Simulation summary

r²SCAN run on SnTi4C2 in No. 166 finished: magnetisation μ_0M = 0.034 T, spin polarization P at the Fermi energy = 30 %
r²SCAN run on Cr5SrS8 in No. 8 finished: magnetisation μ_0M = 0.18 T, spin polarization P at the Fermi energy = 96 %
r²SCAN run on Zn2Eu2P3 in No. 12 finished: magnetisation μ_0M = 1.12 T, spin polarization P at the Fermi energy = 62 %
r2SCAN+rVV10 run on UK2S3 in No. 12 finished: magnetisation μ_0M = 0.14 T, spin polarization P at the Fermi energy = 100 %